Computed values

## Cd4TeS3 (space group P-4m2)
r²SCAN results
magnetic moment: 0.00 μB per formula unit

## Co₂Ga (space group I4/mmm, tetragonal)
r²SCAN results
magnetic moment: 3.2 μB per formula unit

## La₄AgNiO₈ (space group Cmmm, orthorhombic)
PBE+U results
remark: another spin order may be lower
magnetic moment: 1.19 μB per formula unit

## NiAl₂F₉ (space group Cmcm, orthorhombic)
r²SCAN results
magnetic moment: 0.00 μB per formula unit

## Na6NiBr6Cl2 (space group Fm-3m)
r²SCAN+U+rVV10 results
magnetic moment: 0.00 μB per formula unit

## MnFeIr₂Co₂Pb₂ (space group P-4m2, tetragonal)
r²SCAN results
remark: another spin order may be lower
magnetic moment: 11.00 μB per formula unit

## KLi₂AgP₂O₇ (space group C222₁, orthorhombic)
r²SCAN+rVV10 results
magnetic moment: 0.00 μB per formula unit

## Cu7Te4 (space group P-3m1)
r²SCAN+rVV10 results
magnetic moment: 0.00 μB per formula unit

## LuVO₃ perovskite
r²SCAN+U results
magnetic moment: 2.0 μB per formula unit

## GeSeS3 (space group R-3m)
r²SCAN+rVV10 results
magnetic moment: 0.00 μB per formula unit

## CoPt₂AgAl₄ (space group Pmmm, orthorhombic)
mBEEF results
remark: another spin order may be lower
magnetic moment: 1.05 μB per formula unit

## Pd₃FeAg₂ (space group P4/mmm, tetragonal)
GAM results
remark: another spin order may be lower
magnetic moment: 3.88 μB per formula unit

## Ti₃RuIr (space group I4mm, tetragonal)
r²SCAN results
magnetic moment: 0.00 μB per formula unit

## ZrZn15Sn16Sb16P16 (space group P1)
r²SCAN+rVV10 results
remark: the magnetic order is undecided
magnetic moment: 0.00 μB per formula unit

## KInTe2 (space group I4/mcm)
r²SCAN+rVV10 results
magnetic moment: 0.00 μB per formula unit

## TbZrVO₆ (space group Pc, monoclinic)
r²SCAN results
remark: 4f moments left out
magnetic moment: 0.00 μB per formula unit

## Fe₂SeTe (space group P-6m2, hexagonal)
RPBE results
remark: another spin order may be lower
magnetic moment: 4.59 μB per formula unit

## Ag₃Al (space group P4/nmm, tetragonal)
r²SCAN results
magnetic moment: 0.00 μB per formula unit

## GdScCl6 (space group C2)
r²SCAN+rVV10 results
magnetic moment: 7.00 μB per formula unit

## K₃BP₂ (space group C2/c, monoclinic)
r²SCAN+rVV10 results
magnetic moment: 0.00 μB per formula unit

## Cu₃Mn₂O₅F (space group Cm, monoclinic)
r²SCAN+rVV10 results
magnetic moment: 6.00 μB per formula unit

## CuMgCrTe₃ (space group R3m, rhombohedral)
r²SCAN+rVV10 results
remark: the magnetic order is undecided
magnetic moment: 3.01 μB per formula unit

## Mg₂Ti₄C₃O₃ (space group P-3m1, trigonal)
PBEsol results
magnetic moment: 0.00 μB per formula unit

## KLiBeH₄ (space group P6₃, hexagonal)
r²SCAN results
magnetic moment: 0.00 μB per formula unit

## CsCuThSe3 (space group Cmcm)
r²SCAN results
magnetic moment: 0.00 μB per formula unit

## Nb₂V₂N₅ (space group I4₁/a, tetragonal)
r²SCAN results
magnetic moment: 0.00 μB per formula unit

## Mn₂Pd₅Zn (space group Pbam, orthorhombic)
r²SCAN results
magnetic moment: 8.98 μB per formula unit

## CaSi₂ (calcium disilicide) (space group P6₃/mmc, hexagonal)
r²SCAN+rVV10 results
magnetic moment: 0.00 μB per formula unit

## SmOs3B2 (space group P6/mmm)
r²SCAN results
remark: 4f moments left out
magnetic moment: 0.00 μB per formula unit

## KTi2SbO6 (space group Pmm2)
r²SCAN results
magnetic moment: 0.00 μB per formula unit

## Co21NiPt2 (space group Immm)
rMS-RPBEl results
remark: another spin order may be lower
magnetic moment: 39.09 μB per formula unit

## KSbCl₂F₂ (space group C2/c, monoclinic)
r²SCAN+rVV10 results
magnetic moment: 0.00 μB per formula unit